Calculations on rhombohedral In4AlP5 [R3m] with GFN1-xTB (tight binding) yield a conventional cell volume (hexagonal axes) of 762.7 Å³ and a number of formula units Z of 3.
With HISS, we obtain for cubic LiMgCuSn [F-43m] a conventional cell volume of 266.7 Å³, a number of atoms in the cell of 16 and a volume per atom of 16.67 Å³.
Calculations on cubic CsSbO3 [Pm-3m] with SevenNet-0 (machine-learned potential) yield a cell volume V of 73.61 Å³, a number of atoms in the cell of 5 and a volume per atom of 14.72 Å³.
With PET-OMat-S (machine-learned potential), we obtain for hexagonal ZrN [P6_3/mmc] a unit cell volume (4 atoms) of 50.55 Å³ and a volume per atom of 12.64 Å³.
Calculations on tetragonal In2Te5 [I4/m] with PET-OMAD-S (machine-learned potential) yield a unit cell volume of 464.0 Å³ and a number of formula units Z of 2.
Calculations on rhombohedral ScTaPd2Sn2 [R3m] with PET-OMat-S (machine-learned potential) yield a unit cell volume (hexagonal axes, Z = 3) of 377.4 Å³.
Calculations on monoclinic Ba6Pd2I3Cl [C2/m] with r2SCAN+rVV10 yield a unit-cell volume of 943.2 Å³, a number of atoms in the cell of 24 and a volume per atom of 39.30 Å³.
With r²SCAN, we obtain for orthorhombic Cu6ZnGe [Pmm2] a unit-cell volume (8 atoms) of 96.80 Å³ and a volume per atom of 12.10 Å³.
With HSE06+D3, we obtain for orthorhombic CsLiO [Pnma] a volume of the conventional unit cell of 215.9 Å³ and a number of atoms in the cell of 12.
With r2SCAN+U, we obtain for monoclinic ScMoO2 [C2/c] a unit cell volume (Z = 4) of 223.7 Å³.
With r²SCAN, we obtain for tetragonal ThFe2Ge2 [I4/mmm] a unit-cell volume (10 atoms) of 165.3 Å³ and a volume per atom of 16.53 Å³.
Calculations on RhSb2 [P21/c] with r²SCAN yield a unit cell volume of 265.9 Å³ and a number of atoms in the cell of 12.
Calculations on C4H6N2Te2Ge [Pmmn] with HSE06+D3 yield a volume of the conventional unit cell of 527.9 Å³ and a number of atoms in the cell of 30.
With MACE-MPA-0 (machine-learned potential), we obtain for orthorhombic Ta2NbW13 [Amm2] a unit-cell volume (Z = 2) of 524.7 Å³.
With r²SCAN, we obtain for monoclinic La4ZnIn [C2/m] a cell volume (Z = 2) of 384.7 Å³.
With r²SCAN, we obtain for tetragonal Nb5Se4 [I4/m] a unit-cell volume (18 atoms) of 341.1 Å³ and a volume per atom of 18.95 Å³.
With r2SCAN+U, we obtain for CuPt2RhO6 [Cmmm] a cell volume V of 222.0 Å³ and a number of atoms in the cell of 20.
Calculations on orthorhombic Ca2ScO3 [Immm] with LDA yield a cell volume of 144.3 Å³ and a number of atoms in the cell of 12.
Calculations on cubic Li3As [Pm-3n] with PET-OMAD-S+D3(BJ) (machine-learned potential) yield a unit cell volume of 105.2 Å³ and a number of atoms in the cell of 8.
With GGA-PBEsol, we obtain for tetragonal Ta4AlW5 [P4/mmm] a volume of the unit cell (Z = 1) of 162.8 Å³ and a volume per atom of 16.28 Å³.
Calculations on triclinic MgZr(PO4)2·4H2O [P-1] with r2SCAN+rVV10 yield a unit cell volume (48 atoms) of 458.9 Å³.
With LDA, we obtain for tetragonal NbTe4 [P4/mcc] a unit cell volume of 280.8 Å³ and a number of atoms in the cell of 10.
With r²SCAN, we obtain for rocksalt HfC a cell volume V of 99.51 Å³, a number of atoms in the cell of 8 and a volume per atom of 12.44 Å³.
With r²SCAN, we obtain for wurtzite MgSe [P63mc] a unit cell volume of 104.8 Å³, a number of formula units Z of 2 and a volume per atom of 26.19 Å³.
With r²SCAN, we obtain for tetragonal Ti2VPdN [P4/mmm] a cell volume V (Z = 1) of 66.35 Å³ and a volume per atom of 13.27 Å³.
With r2SCAN+rVV10, we obtain for monoclinic LuTaS2Se2 [Pm] a volume of the conventional unit cell (6 atoms) of 142.3 Å³.
With PET-OMat-S (machine-learned potential), we obtain for Ce3Hg [I4/mmm] a volume of the conventional unit cell (8 atoms) of 216.5 Å³.
With PET-OMat-S (machine-learned potential), we obtain for orthorhombic Ir2CuNi [Pmm2] a unit-cell volume of 52.55 Å³ and a number of atoms in the cell of 4.
With MACE-MPA-0 (machine-learned potential), we obtain for 51R-SiC [R3m] a unit cell volume (hexagonal axes) of 1078 Å³ and a number of atoms in the cell of 102.
Calculations on spinel CuCr2S4 with SevenNet-0 (machine-learned potential) yield a conventional cell volume (Z = 8) of 956.6 Å³.
With r2SCAN+rVV10, we obtain for trigonal NaCu2S2 [P-3m1] a unit cell volume of 83.10 Å³ and a number of formula units Z of 1.
Calculations on orthorhombic Ag2HgSnSe2Te2 [Fmm2] with LDA yield a unit cell volume (Z = 4) of 940.2 Å³ and a volume per atom of 29.38 Å³.